First-principles data

DFT (PBEsol) gives Na$_4$Pt$_2$S$_2$TeSe (space group No. 8) a cell volume (20 atoms) of 448.2 Å³ and a volume per atom of 22.41 Å³.

PET-OMAD-S (machine-learned potential) gives Ba$_3$SrZn$_4$In$_4$ (space group No. 6) a cell volume of 327.8 Å³, a number of formula units Z of 1 and a volume per atom of 27.32 Å³.